DFT results

In2BiTe (R-3m) | r2SCAN | c13 36.74 GPa | c33 69.57 GPa | c44 26.35 GPa | Poisson's ratio (Voigt–Reuss–Hill average) 0.309 | aggregate compressional wave velocity VP 3.109 km/s | vt (polycrystal) 1.636 km/s
Ag5 Hf2 (I4/mmm) | MS-B86bl | enthalpy of formation -0.1 eV/atom
Al1 Ca2 Ge3 Ni4 (P-4m2) | r2SCAN | mean Bader charge on calcium atoms 1.39 e | mean Bader charge on nickel atoms -0.75 e | mean Bader charge on aluminum atoms 1.53 e | mean Bader charge on germanium atoms -0.43 e
Ba1 F5 Pd1 (Immm), +0.5% (001) biaxial strain | MACE-MPA-0 (machine-learned potential) | elastic strain energy 0.403 meV per atom | average in-plane stress (σxx + σyy)/2 (tensile > 0) 0.642 GPa
Ca3RuIn3Sn2 (P-62m) | r2SCAN | calculated bandgap energy 0.0 eV
N12 P6 Te1 Zn4 (I-43m) | r2SCAN | root-mean-square displacement of Zn along one axis at 0 K 0.041 Å | root-mean-square displacement of P along one axis at 0 K 0.036 Å | root-mean-square displacement of N along one axis at 0 K 0.050 Å | root-mean-square displacement of Te along one axis at 0 K 0.036 Å
Nb2 O15 P4 (P2_1), S_O, Wyckoff position 2a (0.16, 0.21, 0.32) | HSE06 (remark: further charges may be stable) | trap level Et − Ev (4+/3+) 0.67 eV | trap depth Ec − Et (4+/3+) 4.67 eV | trap level Et − Ev (3+/2+) 1.62 eV | trap depth Ec − Et (3+/2+) 3.72 eV | trap level Et − Ev (2+/0) 2.77 eV | trap depth Ec − Et (2+/0) 2.57 eV
Ba(O2)2 (C2) | r2SCAN | Pugh's ratio B/G 2.28 | longitudinal sound velocity vL 3.80 km/s | sound velocity vT (shear mode) 2.00 km/s | average elastic wave velocity vm 2.24 km/s | characteristic Debye temperature Θ 267 K | κph,min 0.70 W/(m·K)
Cd1 Hg1 Te2 (Pm) | r2SCAN | calculated energy separation between the highest filled and lowest empty states 0.188 eV
Ag1 F6 Mg1 Ni1 (C2/c) | r2SCAN+U | root mean square displacement (RMSD) of Ni along the crystallographic a axis at 298 K 0.082 Å | √⟨u_b²⟩ of Ni at 298 K 0.086 Å | root-mean-square displacement of nickel along the c axis at 298 K 0.099 Å | root mean square displacement (RMSD) of F along the crystallographic a axis at 298 K 0.108 Å | √⟨u_b²⟩ of F at 298 K 0.110 Å | root-mean-square displacement of fluorine along the c axis at 298 K 0.119 Å
In2GaAs3 (Imm2) | r2SCAN+D3(BJ) | calculated Eg (direct) 0.228 eV
Ag2 Al2 Ba1 (I4/mmm) | r2SCAN | shortest Ag–Al distance 2.65 Å | shortest Ba–Ag distance 3.53 Å